TiZn2 in P63/mmc, no. 194 by GGA-PBE → volume of the conventional unit cell 181.8 Å³, number of atoms in the cell 12, volume per atom 15.15 Å³